First-principles data

At the r2SCAN+SOC level, CoMn2Hf3 (Pmmm) shows an anisotropy constant K of 2.59 MJ/m³, a MAE of 0.78 meV per magnetic atom, a magnetocrystalline anisotropy field μ₀H_A of 26 T, a κ (magnetic hardness) of 7.30, an upper bound on (BH)_max of 12 kJ/m³ and a spin-only magnetisation of 0.25 T.
At the r²SCAN level, La2Cu4Ga3Sn (P-4m2) shows a tin 5p density of states at the Fermi energy per eV per tin atom of 0.27.
According to SevenNet-0+D3(BJ) (machine-learned potential), carbon ditelluride (P4_2/mnm) has a formation energy per atom of 1.4 eV/atom.
At the r2SCAN+rVV10 level, non-crystalline Si-Mg-Ti-O (cation ratio Si:Mg:Ti = 56:39:5) (remark: a learned potential made the glass) shows a specific heat capacity in the harmonic approximation at 100 K of 0.271 J g⁻¹ K⁻¹, a specific heat capacity in the harmonic approximation at 150 K of 0.441 J g⁻¹ K⁻¹, a specific heat capacity in the harmonic approximation at 200 K of 0.581 J g⁻¹ K⁻¹, a specific heat capacity in the harmonic approximation at 250 K of 0.693 J g⁻¹ K⁻¹, a specific heat capacity in the harmonic approximation at 300 K of 0.783 J g⁻¹ K⁻¹ and a specific heat capacity in the harmonic approximation at 400 K of 0.913 J g⁻¹ K⁻¹.
At the r2SCAN+rVV10 level, AlCu3Te4 (I-42m) shows a density of states at the Fermi level with spin-orbit coupling of 0.56 per eV per atom.
At the r²SCAN level, In6Au5 (C2/m) shows a density of states at the Fermi level with spin-orbit coupling of 0.40 per eV per atom.
At the r2SCAN+SOC level, CoNi2CuN (P4/mmm) shows a spin-only magnetisation of 0.52 T.
According to PBEsol+DMFT, CdNb2Ti (P4_2/mmc) has a maximum long-time d-shell magnetic moment in the paramagnetic phase of 0.273 μB, a highest instantaneous on-site magnetic moment of the d electrons of 1.784 μB and a quasiparticle mass renormalisation of 1.213.